Calculated properties

1. LaPt3As (space group P4/nmm): r2SCAN+rVV10 cell volume 190.9 Å³, number of atoms in the cell 10
2. trigonal In4 N1 P2 Sb1 (space group P3m1, #156): PBEsol volume of the conventional unit cell 197.8 Å³, number of formula units Z 1, volume per atom 24.72 Å³
3. trigonal Ge2 O6 Te1 (space group P31m, #157): r2SCAN+D4 unit cell volume 98.46 Å³, number of formula units Z 1, volume per atom 10.94 Å³
4. orthorhombic Ba1 O6 Sr1 Ti1 Zr1 (space group Pmmm, #47): SevenNet-0 (machine-learned potential) volume of the conventional unit cell 138.9 Å³, number of formula units Z 1
5. tetragonal Al12 Mo1 Ti2 W1 (space group I4/mmm, #139): EAM (force field) (remark: doubtful: it relaxed to a cell whose proportions differ from the given one's by over 8%) volume of the conventional unit cell 540.0 Å³, number of atoms in the cell 32
6. CoO2 (space group C2/m): r2SCAN+U volume of the conventional unit cell 251.0 Å³, number of formula units Z 8
7. tetragonal Fe1 Ni4 Pt4 (space group I4/mmm, #139): r2SCAN unit cell volume 233.7 Å³, number of atoms in the cell 18
8. orthorhombic O3 Ti1 Tl2 (space group Pnma, #62): r2SCAN+rVV10 conventional cell volume (24 atoms) 432.7 Å³
9. trigonal Bi2 Ca1 Zn2 (space group P-3m1, #164): r2SCAN unit cell volume 137.0 Å³, number of formula units Z 1
10. tetragonal Ir1 Pt3 (space group I4/mmm, #139): SOGGA unit-cell volume 116.8 Å³, number of atoms in the cell 8
11. monoclinic Co1 Pt1 Sc4 (space group C2/c, #15): r2SCAN volume of the unit cell 478.8 Å³, number of atoms in the cell 24
12. orthorhombic Hf1 Si4 Ti3 (space group Pmmm, #47): r2SCAN unit-cell volume 121.3 Å³, number of formula units Z 1
13. orthorhombic Pt1 Zn1 (space group Pmmn, #59): mBEEF unit-cell volume (Z = 2) 56.68 Å³, volume per atom 14.17 Å³
14. rhombohedral Be3 O5 Zn2 (space group R3m, #160): r2SCAN+rVV10 volume of the conventional unit cell (hexagonal axes) 259.4 Å³, number of formula units Z 3
15. cubic Sn1 Ti3 (space group Pm-3m, #221): PBEsol cell volume (4 atoms) 69.66 Å³, volume per atom 17.41 Å³
16. cubic Al1 Cu2 Pt1 (space group F-43m, #216): PET-OMat-S (machine-learned potential) volume of the unit cell (16 atoms) 214.4 Å³